Rb2Al2Si3O10 in Fdd2 by r²SCAN → hole mass (along c) 2.1 m_e, hole mass (along b) 8.3 m_e, hole mass (along a) 9.2 m_e